Calculated properties

We ran r2SCAN on orthorhombic Rb₂H₂Cl₃F (space group No. 42) and found that its calculated band gap is 5.50 eV.
We ran PBEsol on orthorhombic Ni₆CoMn (space group No. 25) (uniaxial [001] strain of +0.75%) and found that its DOS within ~0.2 eV of EF is 1.196 states/eV per atom, its spin polarization around the Fermi energy is -54.56 %, its largest local spin magnetic moment μ_spin is 3.031 Bohr magnetons, its energy relative to the unstrained structure is 0.413 meV atom⁻¹ and its uniaxial tensile stress (negative in compression) is 1.914 GPa.
When orthorhombic NpCoPb₂O₈ (space group No. 65) is calculated with HSE06, the calculated band gap is 1.90 eV.
When monoclinic CrLaSbO₆ (space group No. 9) (600 K) is calculated with r2SCAN+U, the median phonon mean free path for heat conduction is 9.1 nm, the median group velocity vg of the heat carriers is 2.9 km s⁻¹ and the median heat-carrier lifetime is 3.4 ps.
We ran PBEsol on MgYAu2Zn2 (space group P-3m1) and found that its DOS within ~0.2 eV of EF is 0.452 states/eV per atom, its polycrystalline shear modulus in the Voigt-Reuss-Hill approximation is 34.98 GPa, its VRH-averaged elastic modulus E is 93.35 GPa, its elastic constant C11 is 177.9 GPa, its elastic constant C12 is 95.41 GPa and its elastic constant C13 is 56.91 GPa.
We ran r2SCAN on La2SrSnO6 (space group R-3) and found that its formation energy per atom is -3.06 eV atom⁻¹.
We ran LDA+U on rhombohedral MoVF₆ (space group No. 148) (uniaxial [11-20] strain of +2.25%) and found that its net magnetic moment μ is 0.62 μB/atom.
We ran rVV10 on monoclinic Si₅GeP₆ (space group No. 8) and found that its formation energy per atom is -0.11 eV atom⁻¹.
We ran r2SCAN on Fe₀.₈₅P₀.₁Co₀.₀₅ metallic glass (remark: a learned potential made the glass; some cells are partly ordered) and found that its harmonic vibrational heat capacity per unit mass at 100 K is 0.243 J g⁻¹ K⁻¹, its harmonic vibrational heat capacity per unit mass at 150 K is 0.336 J g⁻¹ K⁻¹, its harmonic vibrational heat capacity per unit mass at 200 K is 0.384 J g⁻¹ K⁻¹, its harmonic vibrational heat capacity per unit mass at 250 K is 0.410 J g⁻¹ K⁻¹, its harmonic vibrational heat capacity per unit mass at 300 K is 0.426 J g⁻¹ K⁻¹ and its harmonic vibrational heat capacity per unit mass at 400 K is 0.444 J g⁻¹ K⁻¹.
When monoclinic ordered Hf₀.₅Ti₀.₅SeTe (space group No. 6) is calculated with r2SCAN+D3(BJ), the calculated band gap is 0.00 eV.
We ran r2SCAN+U on tetragonal NaPuMoO₈Se (space group No. 82) and found that its net magnetic moment μ is 0.42 μB/atom.
When cubic Cr₄GaZnSe₈ (space group No. 216) is calculated with r2SCAN, the ωp is 1.74 eV, the RMS Fermi velocity is 2.46 ×10⁵ m/s, the resistivity–mean free path product (ρλ) is 46.5 ×10⁻¹⁶ Ω m² and the degree of spin polarization of the current is 21 %.
We ran r2SCAN on orthorhombic AlMg₂Ba (space group No. 63) and found that its ρ × λ (worst axis) is 29.5 ×10⁻¹⁶ Ω m².
We ran r2SCAN on tetragonal ordered Mg₀.₈Zn₀.₂ (space group No. 87) and found that its intensity reflection coefficient at 450 nm is 91 %, its intensity reflection coefficient at 550 nm is 92 %, its intensity reflection coefficient at 633 nm is 91 % and its intensity reflection coefficient at 650 nm is 91 %.
We ran r2SCAN+rVV10 on rhombohedral TbHI₂ (space group No. 160) (remark: 4f levels left out) and found that its hull distance is 0.0 meV atom⁻¹, its density is 6.47 g/cc and its formation enthalpy with spin-orbit coupling is -1.398 eV atom⁻¹.
When a RhSc gate electrode on a-ZrO₂ is calculated with r2SCAN (remark: a learned potential made the glass; this method failed a lab check: effective work function on HfO₂), the effective workfunction Φ_eff is 3.714 eV.